NiRu3Al4 (Pmmm) / DFT-r2SCAN / elastic stiffness constant C11: 342 GPa / elastic stiffness constant C12: 145 GPa / elastic stiffness constant C13: 135 GPa / elastic stiffness constant C22: 370 GPa / elastic stiffness constant C23: 119 GPa / elastic stiffness constant C33: 366 GPa
Mg2GeO4 (Fd-3m), neutral O vacancy, O-rich / DFT-HSE06 / formation energy E_f: 4.78 eV
orthorhombic BeSiN2 (Pna21) / r²SCAN+rVV10 / calculated Eg (direct): 5.91 eV
Mg2PtPd3 (Cmmm), (100) surface, 4.0 Å film / optB88-vdW (remark: doubtful: it includes the strain energy of another functional's geometry) / surface energy γ: 1.58 J m-2
Al2GeO4 (Ama2), at 300 K / DFT-r2SCAN / cutoff frequency for 50% of the phonon heat transport: 65 cm^-1 / cutoff frequency for 90% of the phonon heat transport: 182 cm^-1
Y3Ru4Al12 (P63/mmc), (10-11) surface, ending in Al (out of 4 Al) over 2 Al, Al, YAl, 2 Al, 4 Ru, 2 Al, YAl, Al, 2 Al, 4 Al and Al / DFT-r2SCAN / E_vac − EF: 4.20 eV
Cu2CdGeSSe3 (P1), Na substituting for Cd, 1 in 5 / DFT-r2SCAN / substitutional energy: -0.53 eV
MgV2Se4 (C2/c) / HSE06+D3 (remark: the magnetic order is undecided) / largest atom-resolved magnetic moment: 1.83 μ_B / volume magnetization μ0M: 0.34 T / energy advantage of parallel spin alignment over the best alternative arrangement: -1 meV per magnetic atom
Li4CuBr5 (R3m) / DFT-r2SCAN / volume per atom: 24.2 Å³ per atom
Ti2AuSn (I4/mmm) / DFT-r2SCAN / ρ × λ (worst axis): 123 ×10⁻¹⁶ Ω m²
TaW5Mo2 (Pbam), neutral tungsten-on-molybdenum antisite, 32-atom cell, from the pure elements / DFT-PBEsol / formation energy E_f: 0.06 eV
C17H13N3O6 (P-1) / r²SCAN+rVV10 / average atomic basin volume of carbon from Bader analysis: 9.9 Å^3 / average atomic basin volume of hydrogen from Bader analysis: 6.4 Å^3 / average atomic basin volume of oxygen from Bader analysis: 16.7 Å^3 / average atomic basin volume of nitrogen from Bader analysis: 7.0 Å^3
Ca3MoO6 (R-3), interstitial Ag / r²SCAN, against HSE06's band edges / defect donor level below the conduction band edge: 0.52 eV / deepest defect level measured from the nearest band edge: 1.50 eV
Sc2Co3Ge5 (Cmc21) / DFT-r2SCAN / volume per atom: 14.8 Å³ per atom
CoCrTeO6 (P-31c) / r²SCAN+U / size of the spin moment per cobalt atom with spin-orbit interaction included: 2.70 μ_B / size of the spin moment per chromium atom with spin-orbit interaction included: 1.92 μ_B / total spin moment (SOC included): 1.00 μB per formula unit
Ta5Mn (C2/m) / DFT-r2SCAN / EFG tensor eigenvalue Vzz for Mn: -2.33 ×10²¹ V/m² / (Vxx − Vyy)/Vzz at the Mn site: 0.77 / absolute value of eQV_zz/h at the manganese nucleus: 18.6 MHz / highest Mn NQR frequency: 5.12 MHz
Ba6Ge2O (P21/c) / r²SCAN shifted to the HSE06 gap / static refractive index n(0): 4.08 / electronic part of the relative permittivity (εel): 16.6 / optical constant n at 589 nm: 2.90 / birefringence in the long-wavelength limit: 0.260 / birefringence value (Δn) at λ = 589 nm: 0.244 / photon energy at which the direct absorption coefficient reaches 1 μm⁻¹: 0.58 eV
BaSrLaRuO6 (F-43m) / DFT-HSE06 (remark: not the ground state; doubtful) / hole effective mass mh* harmonically averaged over directions: 1.883 m₀
K6HgO2 (P-31m) / r²SCAN+rVV10 / reflectance at 450 nm: 12 % / reflectance at 550 nm: 17 % / reflectance at 633 nm: 22 % / reflectance at 650 nm: 21 %
Rb2Bi2US6 (C2/m) / r²SCAN+rVV10 / hull distance: 0.0 meV per atom / cohesive energy per atom: 4.01 eV per atom / ρ: 5.06 g/cm3 / ΔEf with SOC: -1.106 eV per atom
ScAl3(111) [Pm-3m] on top of CaGe2O5(100) [P-1] / r²SCAN+rVV10 (remark: this method failed a lab check: work of separation) / W_sep: 1.70 J m-2
Y2NbIr3 (P63/mmc) / DFT-r2SCAN / CIE 1976 lightness: 78 / a* (CIELAB colour): 1 / b* coordinate in CIELAB colour space: 0.00 / CIELAB chroma C*: 2
TiRu2Al3 (Pm) / DFT-PBEsol / resistivity ρ at 300 K: 47.4 μΩ·cm
ScAlN2(010) [Pmc21] [wurtzite (10-10)] deposited on PbTe(100) [Fm-3m] / r²SCAN+rVV10 with HSE06 band edges / valence band offset of ScAlN2 with respect to PbTe: -1.14 eV
Rh3Pt12Zn (P4/mmm) / DFT-r2SCAN / total spin moment (SOC included): 2.94 μB per formula unit
Si3CSn2 (Imm2) / HSE03 / density of states within about 0.2 eV of the Fermi energy: 0.084 states/eV per atom / modulus of rigidity (Hill average): 51.59 GPa / VRH Young's modulus: 129.6 GPa / Poisson's ratio (Voigt–Reuss–Hill average): 0.256 / Vickers hardness predicted by an empirical model: 7.791 GPa / aggregate compressional wave velocity VP: 5.920 km s⁻¹
Ba3Ag4Ge2 (C2/m) / DFT-r2SCAN / orbital-resolved DOS at EF for Ba 5d (eV⁻¹ per Ba atom): 0.37 / orbital-resolved DOS at EF for Ag 4d (eV⁻¹ per Ag atom): 0.058 / orbital-resolved DOS at EF for Ge 4s (eV⁻¹ per Ge atom): 0.023 / orbital-resolved DOS at EF for Ge 4p (eV⁻¹ per Ge atom): 1.10
SO3 (P21/c), +2.25% shear strain between [001] and [010] / HSE06+D3(BJ) / calculated bandgap: 7.50 eV
Pb5CdS5Se (P3m1), -1% uniaxial strain along [0001] / MACE-MPA-0 (machine-learned potential) / volume per atom: 26.5 Å³ per atom
ScP2O7 (P21) / DFT-r2SCAN / mean Bader charge on scandium atoms: 2.24 e / mean Bader charge on phosphorus atoms: 3.90 e / mean Bader charge on oxygen atoms: -1.43 e
Cu2GeO3 (Imm2) / HSE06 + spin-orbit coupling / Seebeck tensor component Saa at 900 K without doping: -631 μV/K / intrinsic Sbb(900 K): -698 μV/K / intrinsic Seebeck coefficient along the c axis at 900 K: -602 μV/K
MgAu5Hg2 (I4/mmm) / DFT-r2SCAN / formation enthalpy: -0.15 eV per atom